LuPt<sub>2</sub>Te<sub>6</sub> in P-3m1, trigonal; r2SCAN; spin polarisation of the current, negative for the minority spin 0.0 %
Zr<sub>5</sub>Te<sub>4</sub> in I4/m, tetragonal; r2SCAN+rVV10; spin polarisation of the current, negative for the minority spin 0.0 %; root-mean-square Fermi velocity 3.04 10⁵ m/s; lowest plasma frequency of any direction 2.42 eV; resistivity times mean free path 25.1 10⁻¹⁶ Ω m²; resistivity times mean free path, along the best axis 24.6 10⁻¹⁶ Ω m²; resistivity times mean free path, along the worst axis 26.3 10⁻¹⁶ Ω m²